Calculated properties

Ca₃Sr₂Si₄ (P2₁/c)
functional: r²SCAN
total spin moment per formula unit: 0.68 μB

Mo₃Rh₂O₁₂ (Pbcn)
functional: r2SCAN+U
total spin moment per formula unit: 0.00 μB